Compound & Space group & Theory & Remark & Result \\
\hline
cubic NdHg & Pm-3m & r²SCAN & doubtful: the cells may be in different spin or electronic states, so their differences needn't come from the stated change & cell volume V 58.00 Å³; number of atoms in the cell 2 \\
B2 HfRu & - & PET-OMAD-S (machine-learned potential) & - & cell volume V 32.97 Å³; number of formula units Z 1 \\
rhombohedral In$_2$Al$_5$As$_4$Sb$_3$ & R3m & r²SCAN & - & cell volume V (hexagonal axes) 1140 Å³; number of formula units Z 3 \\
tetragonal ZrZnAg$_2$ & I-4m2 & r2SCAN+SOC & - & cell volume V (8 atoms) 139.6 Å³; volume per atom 17.45 Å³ \\
monoclinic H$_8$Zn$_3$P$_2$O$_{12}$ & P2$_1$/c & CHGNet 0.3.0 (machine-learned potential) & - & cell volume V (50 atoms) 479.1 Å³ \\
BiSbF & R-3m & r2SCAN+rVV10 & - & cell volume V (hexagonal axes, Z = 6) 465.8 Å³; volume per atom 25.88 Å³ \\
vacancy-ordered double perovskite Rb$_2$TeCl$_6$ & Fm-3m & PBE & - & cell volume V 1181 Å³; number of formula units Z 4; volume per atom 32.81 Å³ \\
NbHf2SiC4 & P3m1 & MACE-MPA-0 (machine-learned potential) & - & cell volume V 114.9 Å³; number of formula units Z 1 \\
dolomite-type SrB$_2$SnO$_6$ & - & PBEsol & - & cell volume V (hexagonal axes) 357.7 Å³; number of formula units Z 3; volume per atom 11.92 Å³ \\
rhombohedral Lu$_2$NiTiO$_6$ & R-3 & r2SCAN+U & - & cell volume V (hexagonal axes, 30 atoms) 341.4 Å³ \\
monoclinic GdSiO & C2/m & SevenNet-l3i5 (machine-learned potential) & - & cell volume V (12 atoms) 209.0 Å³ \\
tetragonal AgAlCl$_4$ & P-42c & HSE06 & - & cell volume V (12 atoms) 387.2 Å³ \\
Be3WN4 & P-43m & r2SCAN+rVV10 & - & cell volume V 71.12 Å³; number of formula units Z 1 \\
triclinic La$_{27}$Pt$_{17}$Si & P1 & r²SCAN & - & cell volume V (45 atoms) 1262 Å³ \\
tetragonal Nd$_4$As$_3$S & I4/mmm & r2SCAN+rVV10 & - & cell volume V 420.5 Å³; number of formula units Z 2 \\
tetragonal YScPd$_4$SnGe & P4/mmm & r²SCAN & - & cell volume V 141.0 Å³; number of formula units Z 1 \\
ZnGeN2 & R3m & PBE & - & cell volume V (hexagonal axes, Z = 3) 143.8 Å³; volume per atom 11.98 Å³ \\
orthorhombic BaLaSiGe & Cmc2$_1$ & PBEsol & - & cell volume V 453.9 Å³; number of atoms in the cell 16; volume per atom 28.37 Å³ \\
trigonal Cd$_3$SeTe$_2$ & P31m & LDA & - & cell volume V 367.4 Å³; number of atoms in the cell 12; volume per atom 30.62 Å³ \\
orthorhombic Ca$_4$NiCo$_3$ & Pmm2 & PBEsol & - & cell volume V (Z = 1) 169.6 Å³ \\
trigonal Ca$_2$ZnO$_3$ & P-3m1 & r²SCAN & - & cell volume V 73.44 Å³; number of formula units Z 1 \\
triclinic C$_{13}$H$_9$NO$_5$ & P-1 & r2SCAN+rVV10 & - & cell volume V 542.6 Å³; number of atoms in the cell 56 \\
orthorhombic KLaTi$_2$O$_6$ & Amm2 & SevenNet-l3i5 (machine-learned potential) & - & cell volume V 246.4 Å³; number of atoms in the cell 20 \\
orthorhombic GeTi$_3$O$_8$ & Pmmm & PBE & - & cell volume V 125.8 Å³; number of atoms in the cell 12 \\
hexagonal AgAl$_4$ & P-6m2 & r²SCAN & - & cell volume V (10 atoms) 162.1 Å³ \\
SmCu2Si2 & I4/mmm & r²SCAN & - & cell volume V 160.2 Å³; number of formula units Z 2 \\
orthorhombic Ca$_3$Fe$_2$CuO$_8$ & Pmmm & PBEsol & - & cell volume V (Z = 1) 153.2 Å³ \\
tetragonal Y$_3$Ti$_3$Al$_2$C$_2$ & P4mm & PET-MAD-S 1.6 (machine-learned potential) & - & cell volume V (Z = 1) 188.6 Å³ \\
orthorhombic PbPt$_2$O$_3$ & Cmmm & PET-OMat-S (machine-learned potential) & - & cell volume V 190.1 Å³; number of atoms in the cell 12 \\
tetragonal LaCo$_2$Ge$_2$ & I4/mmm & PET-OMat-S (machine-learned potential) & - & cell volume V 173.1 Å³; number of atoms in the cell 10 \\
hexagonal Sc$_2$ZnC & P6$_3$/mmc & HSE06 & - & cell volume V (8 atoms) 140.8 Å³; volume per atom 17.61 Å³ \\
rhombohedral HfSi$_6$C$_3$Ge$_4$ & R3m & PET-MAD-S 1.6 (machine-learned potential) & - & cell volume V (hexagonal axes) 714.8 Å³; number of formula units Z 3 \\